First-principles data

Cu1 Nb1 Zn1 in P21/m was studied in r2SCAN meta-GGA, where its Nb 4d orbital occupancy per atom equals 4.6, its Nb 4d-band center vs. EF (occupied states) equals -1.88 eV, its Cu 3d orbital occupancy per atom equals 9.8, its Cu 3d-band center vs. EF (occupied states) equals -3.11 eV, its Zn 3d orbital occupancy per atom equals 9.9 and its Zn 3d-band center vs. EF (occupied states) equals -7.46 eV.
Within r2SCAN meta-GGA, Ag3 F8 Ge1 in C222 is found to have an Ag 4d orbital occupancy per atom of 9.7, an Ag 4d-band center vs. EF (occupied states) of -1.85 eV, a Ge 4s orbital occupancy per atom of 0.5, a Ge 4s-band center vs. EF (occupied states) of -9.19 eV, a Ge 4p orbital occupancy per atom of 0.7 and a Ge 4p-band center vs. EF (occupied states) of -6.54 eV.
C17H17I2N2P in P-1 was studied in r2SCAN+rVV10, where its N 2p orbital occupancy per atom equals 2.9, its centroid of the occupied N 2p PDOS (E_VBM = 0) equals -6.45 eV, its I 5p orbital occupancy per atom equals 5.2 and its centroid of the occupied I 5p PDOS (E_VBM = 0) equals -0.92 eV.
Within r2SCAN meta-GGA, Cu1 In1 Pd2 Sc4 in R-3m is found to have an In 5s orbital occupancy per atom of 1.3, an In 5s-band center vs. EF (occupied states) of -6.07 eV, an In 5p orbital occupancy per atom of 2.8 and an In 5p-band center vs. EF (occupied states) of -2.37 eV.
Within r2SCAN meta-GGA, CaSO4 in I41/amd is found to have a S 3p orbital occupancy per atom of 1.2, a centroid of the occupied S 3p PDOS (E_VBM = 0) of -6.15 eV, an O 2p orbital occupancy per atom of 5.0 and a centroid of the occupied O 2p PDOS (E_VBM = 0) of -2.76 eV.
Ge1 O6 Se1 Sr1 in P-31c was studied in r2SCAN meta-GGA, where its O 2p orbital occupancy per atom equals 5.0 and its centroid of the occupied O 2p PDOS (E_VBM = 0) equals -2.11 eV.
C9H16CuN2O7 in P-1 was studied in r2SCAN+rVV10, where its C 2p orbital occupancy per atom equals 2.6, its centroid of the occupied C 2p PDOS (E_VBM = 0) equals -5.51 eV, its O 2p orbital occupancy per atom equals 4.9 and its centroid of the occupied O 2p PDOS (E_VBM = 0) equals -4.04 eV.
Within r2SCAN+rVV10, Ac3 Rb4 S8 Y1 in R-3m is found to have a S 3p orbital occupancy per atom of 4.9 and a centroid of the occupied S 3p PDOS (E_VBM = 0) of -0.93 eV.
Ga6 In5 in C2/m was studied in r2SCAN meta-GGA, where its Ga 4p orbital occupancy per atom equals 2.0 and its Ga 4p-band center vs. EF (occupied states) equals -3.65 eV.
Within r2SCAN+rVV10, Ag2 As1 Ba1 Bi1 in P4/nmm is found to have a Ba 5p orbital occupancy per atom of 6.0, a Ba 5p-band center vs. EF (occupied states) of -13.77 eV, an Ag 4d orbital occupancy per atom of 9.8, an Ag 4d-band center vs. EF (occupied states) of -4.84 eV, a Bi 6s orbital occupancy per atom of 1.9 and a Bi 6s-band center vs. EF (occupied states) of -10.99 eV.
Within r2SCAN+rVV10, S2 Sb1 Se1 Sn4 in P2/m is found to have a Sn 5s orbital occupancy per atom of 1.8, a Sn 5s-band center vs. EF (occupied states) of -6.15 eV, a Sn 5p orbital occupancy per atom of 1.9, a Sb 5s orbital occupancy per atom of 1.6, a Sb 5s-band center vs. EF (occupied states) of -9.28 eV and a Sb 5p orbital occupancy per atom of 3.5.
BaCuAuSn2 in I-4m2 was studied in r2SCAN meta-GGA, where its Sn 5s orbital occupancy per atom equals 1.6, its Sn 5s-band center vs. EF (occupied states) equals -7.36 eV, its Sn 5p orbital occupancy per atom equals 3.3 and its Sn 5p-band center vs. EF (occupied states) equals -2.60 eV.